crystal; symmetry; theory; lattice thermal conductivity along the a axis at 300 K from the Boltzmann transport equation with HSE06 [W/m-K]; BTE-calculated LTC along the b axis at 300 K using HSE06 [W/m-K]; HSE06 lattice thermal conductivity κ_lat in the c direction at 300 K from the phonon Boltzmann equation [W/m-K]; HSE06 BTE mean free path Λ50 at 50% thermal conductivity accumulation at 300 K [nm]; average isotopically pure lattice thermal conductivity at 300 K (BTE, HSE06) [W/m-K]; proportion of heat-carrying phonon scattering due to 4-phonon interactions at 300 K (Peierls-Boltzmann equation, HSE06 hybrid functional) [%]
ordered MgSe₀.₂S₀.₈; I4/mmm; DFT-HSE06; 7.88; 7.88; 5.34; 31.6; 7.17; 13.6
InGa₂N₃; Cmc2₁; DFT-HSE06; 66.96; 71.28; 74.26; 443.7; 75.25; 3.3
Al₄TiO₈; C2/m; DFT-HSE06; 11.26; 30.80; 14.52; 36.1; 19.26; 4.9